Calculated properties

formula; space group; functional; result
InLa2Sb4; P-4m2; r²SCAN+rVV10; "mean atoms-in-molecules (AIM) charge on La 1.50 e; mean atoms-in-molecules (AIM) charge on In 0.31 e; mean atoms-in-molecules (AIM) charge on Sb -0.83 e"
Fe2CoAlC; P4/mmm; r2SCAN; "mean atoms-in-molecules (AIM) charge on Fe 0.07 e; mean atoms-in-molecules (AIM) charge on Co -0.13 e; mean atoms-in-molecules (AIM) charge on Al 1.34 e; mean atoms-in-molecules (AIM) charge on C -1.35 e"